With r²SCAN, we obtain for non-crystalline Ni₆₉Nb₂₄W₇ (at.%) (remark: a learned potential made the glass) a density of 9.909 g/cm³ and a formation energy of -0.059 eV/atom.
With r²SCAN, we obtain for Li2Th2Zn15 (R-3m) a density of 7.95 g/cm³, an energy above competing phases of -8 meV/atom, a cohesive energy of 2.22 eV/atom and a states at Fermi level of 0.29 per eV per atom.
Calculations on ZnAl4As4Se (R3m) with r²SCAN yield a density of 4.01 g/cm³, an energy above competing phases of 4 meV/atom and a cohesive energy of 3.65 eV/atom.
With r²SCAN, we obtain for IrPS (P213) a density of 9.31 g/cm³, an energy above competing phases of 14 meV/atom and a cohesive energy of 5.36 eV/atom. Experimentally, IrPS (pyrite type) has a density of 9.4 g/cm³ (298 K, X-ray density).
Calculations on Ta₆CoC₃S₆ (C2/m) with r²SCAN yield a density of 9.50 g/cm³, an energy above competing phases of 19 meV/atom, a cohesive energy of 6.80 eV/atom and a states at Fermi level of 0.26 per eV per atom.
With r2SCAN+U, we obtain for La5Co3NbO13 (P21) a density of 6.64 g/cm³ and an energy above competing phases of 10 meV/atom.
With PBEsol, we obtain for ordered HgTe₀.₇₅Se₀.₂₅ (P-43m) a density of 7.941 g/cm³, a mean distance to the nearest neighbour of 2.736 Å, a lattice constant a of 6.418 Å, a mean distance from Te to its 4 nearest neighbours of 2.809 Å and a mean distance from Se to its 4 nearest neighbours of 2.693 Å.
Calculations on Zn3WN4 (Pmn21) with r2SCAN+rVV10 yield a density of 7.50 g/cm³, an energy above competing phases of -172 meV/atom and a cohesive energy of 4.53 eV/atom.
With r²SCAN, we obtain for VAg₂LiO₄ (Pna2₁) a density of 5.35 g/cm³, an energy above competing phases of 16 meV/atom and a cohesive energy of 4.60 eV/atom.
With r2SCAN+rVV10, we obtain for (Al₂O₃)₀.₃₀₈(SnO₂)₀.₄₆₂(In₂O₃)₀.₁₅₄(Ga₂O₃)₀.₀₇₇ glass (remark: a learned potential made the glass) a density of 5.41 g/cm³.
Calculations on HfO₂–ZrO₂ glass (81 mol% HfO₂, 19 mol% ZrO₂) with r2SCAN+rVV10 (remark: a learned potential made the glass) yield a density of 8.666 g/cm³, a Young's modulus of 149 GPa, a mean coordination of the cations of 6.50, a mean bond length of 2.113 Å and a formation energy of -3.71 eV/atom.
With r2SCAN+rVV10, we obtain for Ca₂SCl₂ (R-3m) a density of 2.38 g/cm³, an energy above competing phases of 21 meV/atom and a cohesive energy of 4.68 eV/atom.
With r2SCAN+rVV10, we obtain for Ge₂₀Te₄₅S₃₅ glass (at.%) (remark: a learned potential made the glass; the alloy has partly unmixed) a density of 4.35 g/cm³.
With r²SCAN, we obtain for Sc₆Y₂O (I4/mmm) a density of 3.59 g/cm³.
With r2SCAN+rVV10, we obtain for Ge₁₂As₇S₈₁ glass (at.%) (remark: a learned potential made the glass) a density of 2.436 g/cm³, a Young's modulus of 10.413 GPa, a mean coordination of 2.311, a mean bond length of 2.174 Å and a formation energy of -0.071 eV/atom.
Calculations on amorphous As16Ge9Se46Te29 with r2SCAN+rVV10 (remark: a learned potential made the glass) yield a density of 4.793 g/cm³, a Young's modulus of 16.922 GPa, a mean coordination of 2.377, a mean bond length of 2.510 Å and a formation energy of -0.028 eV/atom.
With r²SCAN, we obtain for A15 SnTa₃ a density of 14.82 g/cm³, an energy above competing phases of 0 meV/atom, a cohesive energy of 6.87 eV/atom and a states at Fermi level of 1.21 per eV per atom.
Calculations on CrNbSe4 (P-6m2) with r2SCAN+rVV10 yield a density of 5.91 g/cm³.
Calculations on SnCu₅Mg (P4/mmm) with r²SCAN yield a density of 7.421 g/cm³, a mean distance to the nearest neighbour of 2.561 Å, a lattice constant a of 3.583 Å, a lattice constant c of 8.031 Å and a mean distance from the Cu site to its first shell of neighbours of 2.621 Å.
With r2SCAN+rVV10, we obtain for Ga₁₉Ge₄₇Se₃₄ glass (at.%) (remark: a learned potential made the glass) a density of 4.98 g/cm³.
Calculations on amorphous P10As8Se66Te16 with r2SCAN+rVV10 (remark: a learned potential made the glass) yield a density of 4.414 g/cm³, a Young's modulus of 14.969 GPa, a mean coordination of 2.230, a mean bond length of 2.426 Å and a formation energy of 0.049 eV/atom.
Calculations on PbSnCu₅ (P4/mmm) with r²SCAN yield a density of 9.489 g/cm³, a mean distance to the nearest neighbour of 2.682 Å, a lattice constant a of 3.769 Å, a lattice constant c of 7.931 Å and a mean distance from the Pb site to its 8 nearest neighbours of 2.786 Å.
With r²SCAN, we obtain for LaF₃ (P6₃/mmc) a density of 5.92 g/cm³ and a cohesive energy of 6.13 eV/atom. Measurements on LaF3 (P-3c1) find a cohesive energy of 6.13 eV per atom (heats of formation). Measurements on LaF3 (hexagonal, P-3c1) find a density of 5.94 g/cm³.
Calculations on CdMg₂O₃ (P-3m1) with r²SCAN yield a density of 5.51 g/cm³, an energy above competing phases of 56 meV/atom and a cohesive energy of 4.52 eV/atom.
With r2SCAN+rVV10, we obtain for Sb₂₁Se₆₉S₁₀ glass (at.%) a density of 4.621 g/cm³, a mean bond length of 2.509 Å and a formation energy of -0.037 eV/atom.
Calculations on W₃Sc₂N₆ (Cm) with r²SCAN yield a density of 9.92 g/cm³ and a cohesive energy of 6.66 eV/atom.
With r²SCAN, we obtain for Cu3SnP7 (P21/m) a density of 4.50 g/cm³, an energy above competing phases of 19 meV/atom and a cohesive energy of 3.67 eV/atom.
Calculations on amorphous Sn56Si30Al14 oxide with r2SCAN+rVV10 (remark: a learned potential made the glass) yield a density of 4.84 g/cm³.
Calculations on non-crystalline Co₃₈Ni₃₈P₂₄ (at.%) with r²SCAN (remark: a learned potential made the glass) yield a density of 7.927 g/cm³, a mean coordination of 11.7, a mean bond length of 2.464 Å and a formation energy of -0.220 eV/atom.
With r²SCAN, we obtain for WCrCoCaSe₆ (P-1) a density of 5.95 g/cm³, an energy above competing phases of 112 meV/atom, a cohesive energy of 4.18 eV/atom and a states at Fermi level of 0.22 per eV per atom.
With r²SCAN, we obtain for BaLa2Ru (Pmmn) a density of 5.53 g/cm³, an energy above competing phases of 36 meV/atom, a cohesive energy of 4.25 eV/atom and a states at Fermi level of 0.59 per eV per atom.
Calculations on Si₀.₈₄Ta₀.₁₆O₁.₀₄N₀.₆₉₃ glass with a learned potential yield a density of 3.631 g/cm³, a number density of 75.727 atoms/nm³ and a mean coordination of the cations of 4.174.